First-principles data

Calculations on NaScV₂O₆ in Pmc2₁, orthorhombic (double counting: following, bands: r2scan, kelvin: 600) with r²SCAN+DMFT at 600 K, paramagnetic yield a PM-state E_gap (DMFT) of 0.0 eV, a maximum single-axis long-lived local moment of the paramagnetic phase from DMFT of 0.53 Bohr magnetons and a max. local √⟨m_z²⟩ (DMFT) of 1.56 Bohr magnetons.
Calculations on In₂Nb₃S₆ in R32, rhombohedral with PBEsol+DMFT at 600 K with a fixed double counting, paramagnetic yield a PM-state E_gap (DMFT) of 0.0 eV, an effective mass enhancement from dynamical mean-field theory of 1.11, a Sommerfeld coefficient γ per formula unit from DMFT of 8.0 mJ/(mol K²), an instantaneous local moment (DFT+DMFT) of 1.693 Bohr magnetons and a long-time local moment from DMFT of 0.13 Bohr magnetons.
Calculations on Mn₂CoSn in Imm2, orthorhombic with PBEsol+DMFT at 600 K with a fixed double counting, paramagnetic yield a PM-state E_gap (DMFT) of 0.0 eV, a max. local √⟨m_z²⟩ (DMFT) of 3.54 Bohr magnetons and a long-time local moment from DMFT of 3.36 Bohr magnetons.
With r²SCAN+DMFT at 600 K, paramagnetic, we obtain for MnMoN in Pmn2₁, orthorhombic (double counting: following, bands: r2scan, kelvin: 600) a PM-state E_gap (DMFT) of 0.0 eV.